Calculated properties

Calculations on Na2Co5O10 [C2/m, no. 12] with r2SCAN+U+rVV10 yield a unit cell volume of 329.1 Å³ and a number of formula units Z of 2.
With PET-OMAD-S (machine-learned potential), we obtain for Cd5ZnSe6 [P-3m1, no. 164] a unit cell volume of 259.6 Å³ and a number of atoms in the cell of 12.
With SOGGA, we obtain for ZnTe [P6422, no. 181] a unit cell volume (Z = 3) of 148.4 Å³ and a volume per atom of 24.74 Å³.
Calculations on TiNiSb [F-43m, no. 216] with RPBE yield a unit cell volume (Z = 4) of 216.0 Å³.
Calculations on ScB3O6 [C2, no. 5] with HSE06 yield a unit cell volume (Z = 2) of 231.6 Å³.
With r2SCAN+D3(BJ), we obtain for YLu2F3Br6 [C2/m, no. 12] a unit cell volume of 665.2 Å³ and a number of formula units Z of 2.
Calculations on Sc3ZrN4 [Pm-3m, no. 221] with r2SCAN yield a unit cell volume (Z = 1) of 92.08 Å³.
With PBEsol, we obtain for TaW4Mo [P21/m, no. 11] a unit cell volume (12 atoms) of 190.7 Å³.
Calculations on TeS2 [R-3m, no. 166] with HSE06+D3 yield a unit cell volume (hexagonal axes, Z = 3) of 211.4 Å³.
With PBEsol, we obtain for Pt5Ag4 [I4/mmm, no. 139] a unit cell volume of 280.1 Å³ and a number of formula units Z of 2.
With PBE, we obtain for FeSb2 [Pnnm, no. 58] a unit cell volume of 123.9 Å³ and a number of formula units Z of 2.
With r2SCAN+rVV10, we obtain for MnAlSi [P4/nmm] a unit cell volume of 71.22 Å³, a number of formula units Z of 2 and a volume per atom of 11.87 Å³.
Calculations on MgHg2Cd2Se5 [I-4m2] with r2SCAN+rVV10 yield a unit cell volume of 562.8 Å³ and a number of formula units Z of 2.
With r2SCAN+U, we obtain for Sr15CaCu8Ir8O48 [I-4] a unit cell volume of 1960 Å³ and a number of formula units Z of 2.
Calculations on Ge2Si [I4/mcm] with SevenNet-l3i5 (machine-learned potential) yield a unit cell volume of 219.2 Å³ and a number of formula units Z of 4.
With SevenNet-0+D3(BJ) (machine-learned potential), we obtain for Ti2PdS6 [P-1, no. 2] a unit cell volume of 161.5 Å³ and a number of atoms in the cell of 9.
Calculations on Ba2LaTaO6 [C2/m, no. 12] with PBE yield a unit cell volume (Z = 2) of 331.4 Å³ and a volume per atom of 16.57 Å³.
With r2SCAN+rVV10, we obtain for CsCoF4 [P4/mmm] a unit cell volume (6 atoms) of 96.24 Å³.
Calculations on ZnTiNb2O8 [P2, no. 3] with r2SCAN yield a unit cell volume (12 atoms) of 132.2 Å³.
With r2SCAN, we obtain for ScBeC [P-6m2] a unit cell volume of 30.57 Å³ and a number of atoms in the cell of 3.
With r2SCAN, we obtain for Tb4Zn13 [Im-3m, no. 229] a unit cell volume (34 atoms) of 620.8 Å³.
Calculations on CaBi2TiO6 [R3] with MACE-MPA-0 (machine-learned potential) yield a unit cell volume (hexagonal axes) of 439.7 Å³ and a number of formula units Z of 3.
Calculations on RuGe [P6/mmm, no. 191] with HSEsol yield a unit cell volume (6 atoms) of 95.91 Å³.
With PET-MAD-S 1.6 (machine-learned potential), we obtain for α-quartz SiO2 a unit cell volume (9 atoms) of 113.8 Å³.